Simulation summary

With HSE06+D3(BJ), we obtain for antimony substituting for tin ($\mathrm{Sb_{Sn}}$) (site 4 of 4) in Sn$_4$S$_6$SeTe [P3m1] (1 out of 16) a density of states N(E) averaged over approximately E$_F$ ± 0.4 eV of 0.107 states/eV per atom. Calculations on a random solid solution of Ti$_{0.25}$Cr$_{0.75}$Rh$_3$ [Pm-3m] with r²SCAN yield an average volume per atom of 14 A^3/atom. With r²SCAN, we obtain for Ba$_4$Bi$_2$Cd$_2$O$_{10}$(O$_2$) [Cm] a total magnetic moment per atom of 0.0 μB per atom. Calculations on a tetragonal Hf$_5$Te$_4$(110)/bcc Mo(110) stack with r²SCAN+rVV10 yield a work of separation W$_{sep}$ of 2.47 J m-2, a shortest distance across the interface of 2.77 angstrom and a contact potential difference of -1.16 eV. Calculations on CaV$_4$O$_{10}$ [Pmm2] with r²SCAN+U yield a first-order pressure coefficient of the electronic gap of -27.8 meV/GPa, a calculated band gap volume deformation potential of 1.16 eV, a calculated rate of change of the minimum vertical gap with the natural logarithm of volume of 0.99 eV, a logarithmic derivative of the magnetic moment with respect to volume of 0.22 and a K of 41.8 GPa. Calculations on Ni$_4$TaNb$_3$Sb$_4$O$_{24}$ [P2] with r²SCAN+U with the gap of HSE06, with independent particles yield an optical constant k of the film at 193 nm of 1.12 and an optical constant n of the film at a wavelength of 193 nm of 2.24. Calculations on fluorine substituting for oxygen ($\mathrm{F_{O}}$) in RbZn(HSeO$_3$)$_2$Cl [P2/c] (Wyckoff site 4g, x = 0.03, y = 0.22, z = 0.93) with r²SCAN with HSE06 band edges yield a ZPL for capture of a valence-band hole (initial charge state -1) of 3.32 eV, a relaxation energy E$_{rel}$ (hole capture, initial charge -1) of 1.32 eV, an average phonon energy for hole capture in charge state -1 of 81 meV, a crossing-point barrier for nonradiative multiphonon hole capture by the center in charge state -1 of 0.76 eV, a PL peak position for radiative hole capture by the -1 charge state of 2.00 eV and a free-to-bound emission linewidth at 300 K (hole capture in charge state -1) of 0.80 eV. Calculations on Na$_3$NiSiO$_4$(CO$_3$) [P2$_1$/m] with r²SCAN+U yield an electric field gradient V$_{zz}$ at Ni of 2.41 ×10²¹ V/m², a Ni quadrupolar asymmetry parameter η$_Q$ of 0.78, a magnitude of e²qQ/h at the Ni site of 9.42 MHz, a highest nuclear quadrupole resonance frequency of nickel of 5.16 MHz, an electric field gradient V$_{zz}$ at Si of -2.07 ×10²¹ V/m² and a Si quadrupolar asymmetry parameter η$_Q$ of 0.03. Calculations on Tl$_2$PbMo$_2$O$_8$ [R-3m] with r²SCAN yield a hole effective mass in the ab plane of 1.9 m_e and a hole effective mass along the c axis of 3.9 m_e. With r²SCAN, we obtain for Mg$_{11}$In$_9$Ga$_4$ [Cmmm] an electric field gradient V$_{zz}$ at Ga of 1.96 ×10²¹ V/m², a Ga quadrupolar asymmetry parameter η$_Q$ of 0.49, a magnitude of e²qQ/h at the Ga site of 8.11 MHz and a highest nuclear quadrupole resonance frequency of gallium of 4.22 MHz. With the bands' velocities (r²SCAN, with PBEsol's spin-orbit correction), we obtain for Lu$_2$Cu$_2$In [P4/mbm] a Drude plasma frequency calculated with r2SCAN of 4.28 eV. Calculations on MnTa$_2$Te$_6$ [C2/m] with r²SCAN+rVV10 yield a total magnetic moment per atom of 0.0 μB per atom.